DFT results

Y₂O₂Te [I4/mmm, No. 139] by r²SCAN => unit cell volume 192.0 Å³, number of formula units Z 2, volume per atom 19.20 Å³
CsScS₂ [R-3m, No. 166] by GGA-PBEsol => unit cell volume (hexagonal axes, 12 atoms) 297.4 Å³